Calculated properties

Q: What does a constant relaxation time in PBEsol with spin-orbit coupling give for ordered LaAs0.25P0.75 in Pm-3m, #221 (temperature: 300)?
A: The thermopower of the undoped material at 300 K is -28 μV K⁻¹.

Task: estimate the a constant relaxation time in r2SCAN with spin-orbit coupling result for CuHoPH in P4/nmm, #129.
Answer: thermopower of the undoped material at 300 K -24 μV K⁻¹, constant-relaxation-time thermoelectric power for 10²⁰ electrons/cm³ at 300 K -73 μV K⁻¹ and thermopower at 300 K for hole doping of 10²⁰ cm⁻³ within the constant scattering time approximation 71 μV K⁻¹